formula	symmetry	theory	result
β-Ge3N4	P63/m	r²SCAN	unit cell volume (Z = 2) 172.6 Å³
AlSiGeTaO8	I-4m2	r²SCAN	unit cell volume (24 atoms) 241.4 Å³
Ag₃Sn intermetallic	Pm3̄m, no. 221	r2SCAN+D3(BJ)	unit cell volume (Z = 1) 73.40 Å³; volume per atom 18.35 Å³
TaRhPd	Cmcm	r²SCAN	unit cell volume 184.7 Å³; number of atoms in the cell 12
Cu2InGaO4	P-3m1	MACE-MPA-0 (machine-learned potential)	unit cell volume (8 atoms) 103.6 Å³
LaCoH6	R-3m	DFT-LDA	unit cell volume (hexagonal axes) 188.2 Å³; number of atoms in the cell 24
Y₂Sc₂CSn₂	I4/mmm, no. 139	r²SCAN	unit cell volume (14 atoms) 323.4 Å³
Mg₃CdZn₄Se₈ (magnesium cadmium zinc selenide)	P3m1, no. 156	GGA-PBE	unit cell volume (16 atoms) 409.5 Å³